Simulation summary

AlAs3Ga3P (space group Pmm2)
functional: hybrid DFT (HSE06)
cell volume (8 atoms): 178.3 Å³

V12CoAl3 (space group Pmmm)
functional: DFT (r2SCAN)
cell volume (Z = 1): 212.3 Å³

titanium ruthenium oxide TiRu2O6 (space group P42/mnm)
functional: DFT (r2SCAN)
cell volume: 190.1 Å³
number of atoms in the cell: 18

intermetallic YPtZn2 (space group Cmcm)
functional: DFT (r2SCAN)
cell volume (Z = 4): 290.7 Å³
volume per atom: 18.17 Å³